Formula & Space group & Theory & Remark & Result \\
\hline
Mg2Zn3Se5 & R3m, rhombohedral & GGA-PBEsol & - & unit cell volume (hexagonal axes) 714.1 Å³; number of formula units Z 3; volume per atom 23.80 Å³ \\
MgNiO3 & R-3, rhombohedral & HSE & - & cell volume V (hexagonal axes, Z = 6) 276.3 Å³ \\
NaAlSe2 & C2/c, monoclinic & BLYP & - & unit cell volume (16 atoms) 461.0 Å³ \\
Zn5HgO6 & C2/m, monoclinic & r²SCAN & - & unit cell volume 252.8 Å³; number of formula units Z 2 \\
Mg3NiO4 & P4/mmm & r²SCAN+U & - & unit cell volume (8 atoms) 74.16 Å³; volume per atom 9.270 Å³ \\
WRh4Pt4 & I4/mmm & GGA-PBEsol & - & conventional cell volume 257.8 Å³; number of atoms in the cell 18; volume per atom 14.32 Å³ \\
Bi2Se & P-3m1 & GFN1-xTB (tight binding) & doubtful: it relaxed to a cell whose proportions differ from the given one's by over 8% & volume of the unit cell 341.5 Å³; number of atoms in the cell 12 \\
Cs4Se2TeS3 & P1, triclinic & MACE-MPA-0 (machine-learned potential) & - & unit-cell volume 403.9 Å³; number of formula units Z 1 \\
ErAlO3 & R-3c & SevenNet-0 (machine-learned potential) & - & unit-cell volume (hexagonal axes, Z = 6) 306.9 Å³ \\
Al3B2P3As2 & R3m & PET-MAD-S 1.6 (machine-learned potential) & - & cell volume (hexagonal axes) 532.9 Å³; number of atoms in the cell 30 \\
LiPb2FeO4 & C2, monoclinic & r²SCAN+U & - & volume of the conventional unit cell 244.8 Å³; number of atoms in the cell 16; volume per atom 15.30 Å³ \\
body-centered cubic Mo & - & rev-vdW-DF2 & - & unit cell volume (2 atoms) 31.55 Å³ \\